DFT results

Q: What does r²SCAN give for tetragonal Al<sub>4</sub>ScY<sub>5</sub> [P4/mmm]?
A: The imaginary part of the dielectric constant due to interband transitions at 3 eV is 15 and the imaginary part of the dielectric constant due to interband transitions at 5 eV is 4.2.

Q: What does r²SCAN give for trigonal Nb<sub>7</sub>Ba<sub>8</sub>O<sub>24</sub> [P3m1] (remark: the magnetic order is undecided)?
A: The magnetization M is 0.0 μ_B/atom.

Q: What does r²SCAN give for ZnInGaSn [F-43m]?
A: The Zn 3d orbital occupancy per atom is 10, the occupied Zn 3d band centre relative to E<sub>F</sub> is -7.53 eV, the In 5s orbital occupancy per atom is 1.4, the occupied In 5s band centre relative to E<sub>F</sub> is -4.63 eV, the In 5p orbital occupancy per atom is 1.9 and the occupied In 5p band centre relative to E<sub>F</sub> is -4.19 eV.

Q: What does rev-vdW-DF2 give for a Se-on-P substitution in tetragonal Rh<sub>5</sub>Y<sub>2</sub>P<sub>2</sub> [P4/mmm] (1 in every 8 substituted)?
A: The DOS within ~0.4 eV of E<sub>F</sub> is 0.466 states/eV per atom.

Task: estimate the r²SCAN result for monoclinic NbSrCsO<sub>4</sub> [P2<sub>1</sub>/m].
Answer: b-axis electron effective mass 0.53 m_e, effective electron mass at 8° to the a* axis 0.54 m_e and electron effective mass at 8° from the c axis 0.77 m_e

Task: estimate the r2SCAN+rVV10 result for SiGe(110) [F-43m]/GaAs(110) [F-43m].
Answer: work of interfacial separation 2.30 J m⁻², d<sub>min</sub> (film–substrate) 2.39 angstrom and interfacial dipole 0.239 eV

Q: What does r²SCAN give for tetragonal CoFeTi<sub>2</sub>Sb<sub>2</sub> [P-4m2]?
A: The electronic density of states N(E<sub>F</sub>) with SO coupling is 0.33 per eV per atom.

Task: estimate the r²SCAN result for rhombohedral InCuSeS [R3m].
Answer: volume-normalized absorption cross section of a small nanosphere in water (400–700 nm) 7.6 μm²/μm³ and volume-normalized absorption cross section of a small nanosphere in water (700–1350 nm) 4.1 μm²/μm³

Task: estimate the r²SCAN result for orthorhombic PtRhMoNb [Pmmm].
Answer: electronic density of states N(E<sub>F</sub>) with SO coupling 0.48 per eV per atom

Q: What does r2SCAN+rVV10 give for BaAu<sub>2</sub>P<sub>4</sub>(001) [Fddd]/MgO<sub>2</sub>H<sub>2</sub>(0001) [P-3m1]?
A: The d<sub>min</sub> (film–substrate) is 2.46 angstrom.

Q: What does MACE-MPA-0 (machine-learned potential) give for cubic NbZr<sub>3</sub>O<sub>8</sub> [P-43m]?
A: The lowest zone-centre optic mode frequency (negative when imaginary) is 129.3 cm-1.

Task: estimate the r²SCAN result for orthorhombic Ni<sub>4</sub>Co<sub>2</sub>FeMn [Pmm2] ((001) plane strained biaxially by -1.5%).
Answer: maximum first-shell Mn–neighbour separation r<sub>max</sub> 2.576 angstrom and strain component in the direction normal to (001) 2.710 %

Task: estimate the r²SCAN result for hexagonal GaCo<sub>2</sub>Ca [P6<sub>3</sub>/mmc].
Answer: maximum local spin magnetic moment μ<sub>spin</sub> within a sphere 1.65 Bohr magnetons, mean spin splitting ⟨ΔE<sub>s</sub>⟩ of the filled bands (topmost 1 eV) 0.012 eV, avg. spin splitting (CBM to CBM + 1 eV) 0.010 eV, highest degree of spin polarisation of an electric current 0.0 % and relative energy of the lowest-lying non-altermagnetic spin structure (lowest altermagnet taken as zero) 0.5 meV per magnetic atom

Q: What does HSE give for monoclinic yttrium pyrogermanate [C2/m]?
A: The calculated minimum direct band gap is 5.90 eV and the calculated E<sub>g</sub> (with SOC) is 5.90 eV.

Q: What does r2SCAN + SOC give for holes in the valence band of rhombohedral bismuth(III) sulfate [R-3] (remark: The holes are so heavy that they may hop rather than move in bands, which the calculation assumes)?
A: The absolute Seebeck coefficient S(T = 300 K) at doping level N = 1e+18 cm⁻³ is 790 uV/K, the absolute Seebeck coefficient S(T = 300 K) at doping level N = 1e+19 cm⁻³ is 591 uV/K, the absolute Seebeck coefficient S(T = 300 K) at doping level N = 1e+20 cm⁻³ is 392 uV/K and the absolute Seebeck coefficient S(T = 300 K) at doping level N = 1e+21 cm⁻³ is 186 uV/K.

Task: estimate the r2SCAN+rVV10 result for Fd-3m HfW2(111) on R-3 La4Ti3O12(0001) (remark: this method failed a lab check: work of separation).
Answer: work of interfacial separation 2.81 J m⁻²

Task: estimate the r2SCAN+rVV10 result for tetragonal Ag<sub>2</sub>RbBr<sub>4</sub> [P4<sub>2</sub>/mmc].
Answer: volume-normalized absorption cross section of a small nanosphere in water (400–700 nm) 8.7 μm²/μm³ and volume-normalized absorption cross section of a small nanosphere in water (700–1350 nm) 3.8 μm²/μm³

Q: What does r2SCAN+U give for monoclinic Mn<sub>3</sub>O<sub>4</sub>F<sub>2</sub> [P2<sub>1</sub>/c]?
A: The bulk/shear modulus ratio is 2.30, the longitudinal sound velocity v<sub>L</sub> is 7.16 km s⁻¹, the transverse wave speed c<sub>T</sub> is 3.76 km s⁻¹, the average sound speed v<sub>avg</sub> is 4.20 km s⁻¹, the Debye temperature θ<sub>D</sub> is 571 K and the minimal lattice thermal conductivity (k<sub>min</sub>) is 1.7 W m-1 K-1.

Task: estimate the r2SCAN+rVV10 result for PaAs(100) [Fm-3m]/SnSe(010) [Cmcm] (remark: this method failed a lab check: work of separation).
Answer: work of interfacial separation 1.06 J m⁻²

Task: estimate the r²SCAN result for tetragonal Au<sub>5</sub>Ag<sub>4</sub>Mn [P4/mmm].
Answer: average Mn Bader charge 1.04 e, average Ag Bader charge 0.21 e and average Au Bader charge -0.37 e

Task: estimate the r2SCAN+rVV10 result for monoclinic PbTl<sub>2</sub>I<sub>4</sub> [C2/m].
Answer: electron effective mass 0.26 m_e

Task: estimate the G0W0+BSE result for rhombohedral TiScY<sub>2</sub>O<sub>6</sub> [R-3].
Answer: lowest direct exciton binding energy 2.060 eV, lowest bright exciton energy 2.485 eV and photon energy at which the absorption coefficient reaches 10 μm⁻¹ 2.420 eV

Task: estimate the r²SCAN result for tetragonal Hg<sub>2</sub>SiSe<sub>4</sub> [I-4].
Answer: volume 27 Å3/atom

Q: What does r²SCAN give for triclinic Nb<sub>3</sub>S<sub>5</sub> (10-1) [P1] (terminated by a half-occupied layer of Nb, with 5 S beneath)?
A: The work function φ is 4.1 eV.

Task: estimate the r²SCAN result for scheelite-type rubidium periodate.
Answer: average Rb Bader charge 0.91 e, average I Bader charge 3.39 e and average O Bader charge -1.08 e

Q: What does r2SCAN+rVV10 give for triclinic C<sub>22</sub>H<sub>36</sub>CuN<sub>6</sub>O<sub>12</sub> [P-1]?
A: The EFG V<sub>zz</sub> (Cu) is -14.4 ×10²¹ V/m², the EFG asymmetry parameter η at the Cu site is 0.09, the magnitude of C<sub>Q</sub>(Cu) is 76.8 MHz and the frequency of the uppermost Cu NQR line is 38.5 MHz.

Q: What does r2SCAN+U give for monoclinic neodymium(III) oxide?
A: The density is 7.08 g/cc and the E<sub>compound</sub> − E<sub>competing</sub> phases is 8 meV per atom.
Experimentally, Nd2O3 (hexagonal, P-3m1) has a density of 7.24 g/cm³ (298 K).

Task: estimate the r²SCAN result for tetragonal NiZrSi<sub>2</sub> [P4/nmm] (remark: the magnetic order is undecided).
Answer: maximum magnetic moment on an individual atom 0.42 Bohr magnetons, magnetization 0.00 T, unsigned degree of spin polarisation at E<sub>F</sub> 0.00 % and energy change from FM to the most stable non-FM ordering -1 meV per magnetic atom

Q: What does r²SCAN give for orthorhombic Ni<sub>2</sub>CrB<sub>4</sub> [Immm]?
A: The volume is 8 Å3/atom.

Task: estimate the MS2 result for tetragonal CuBaTeF [P4/nmm].
Answer: calculated E<sub>g</sub> 0.9 eV
As measured, it has a band gap of 2.3 eV (P4/nmm, 298 K, bulk).

Q: What does r2SCAN+rVV10 shifted to the HSE06 gap give for monoclinic In<sub>3</sub>SbTe<sub>6</sub> [P2<sub>1</sub>/m]?
A: The static index of refraction (electronic only) is 4.36, the electronic contribution to the dielectric constant is 19.0, the index of refraction at 589 nm is 4.17, the static electronic birefringence is 0.446, the birefringence Δn at 589 nm is 0.629 and the direct absorption onset at α = 1 μm⁻¹ is 0.72 eV.

Q: What does r2SCAN with HSE06 band edges give for an O self-interstitial in wolframite-type scandium niobate [P2/c] (in the growth limit that most favours this defect)?
A: The defect formation energy at the valence band maximum (q = +1) is 1.42 eV, the defect formation energy at the valence band maximum (q = 0) is 2.70 eV, the defect formation energy at the valence band maximum (q = -1) is 5.52 eV and the defect formation energy at the valence band maximum (q = -2) is 7.60 eV.